{"formula": "Ir3Fe", "sg": "P63/mmc, #194", "xc": "PBEsol+DMFT", "remark": "not the ground state", "Sommerfeld coefficient γ [mJ/(mol K²)]": 21.328}
{"formula": "AgFeCa2N", "sg": "P4/mmm, #123", "xc": "DFT-r2SCAN", "energy above the convex hull [meV/atom]": 64, "atomisation energy per atom [eV/atom]": 3.81, "N(EF) [per eV per atom]": 0.77, "bare Sommerfeld coefficient [mJ/(mol K²)]": 9.10, "density [g/cm3]": 4.56}
{"formula": "eulytine (Bi4Si3O12)", "xc": "DFT-r2SCAN", "vibrational contribution to the entropy at 50 K [J/(mol K)]": 44, "vibrational contribution to the entropy at 100 K [J/(mol K)]": 129, "vibrational contribution to the entropy at 200 K [J/(mol K)]": 283, "vibrational contribution to the entropy at 298 K [J/(mol K)]": 408, "vibrational contribution to the entropy at 600 K [J/(mol K)]": 680, "vibrational contribution to the entropy at 1000 K [J/(mol K)]": 906}
{"formula": "PdAu2", "sg": "C2/m", "xc": "DFT-r2SCAN", "energy above the convex hull [meV/atom]": 5, "atomisation energy per atom [eV/atom]": 3.75, "N(EF) [per eV per atom]": 0.32, "bare Sommerfeld coefficient [mJ/(mol K²)]": 2.25, "density [g/cm3]": 16.69, "ΔHf (incl. SOC) [eV/atom]": -0.105}
{"formula": "Cu2AgSiS4", "sg": "I-42m, #121", "xc": "DFT-r2SCAN", "energy above the convex hull [meV/atom]": 7, "atomisation energy per atom [eV/atom]": 3.87, "N(EF) [per eV per atom]": 0.74, "bare Sommerfeld coefficient [mJ/(mol K²)]": 14.00, "density [g/cm3]": 4.35}
{"formula": "AuCu2Pd", "sg": "I4/mmm, #139", "xc": "DFT-r2SCAN", "energy above the convex hull [meV/atom]": 0.0, "atomisation energy per atom [eV/atom]": 3.97, "N(EF) [per eV per atom]": 0.25, "bare Sommerfeld coefficient [mJ/(mol K²)]": 2.36, "density [g/cm3]": 12.93, "ΔHf (incl. SOC) [eV/atom]": -0.149}
{"formula": "ZnNiZr4", "sg": "I422, #97", "xc": "DFT-r2SCAN", "energy above the convex hull [meV/atom]": 41, "atomisation energy per atom [eV/atom]": 5.03, "N(EF) [per eV per atom]": 1.14, "bare Sommerfeld coefficient [mJ/(mol K²)]": 16.14, "density [g/cm3]": 7.08}
{"formula": "PtSrGe2Si", "sg": "I4mm, #107", "xc": "DFT-r2SCAN", "energy above the convex hull [meV/atom]": 32, "atomisation energy per atom [eV/atom]": 4.64, "N(EF) [per eV per atom]": 0.31, "bare Sommerfeld coefficient [mJ/(mol K²)]": 3.65, "density [g/cm3]": 7.64, "ΔHf (incl. SOC) [eV/atom]": -0.653}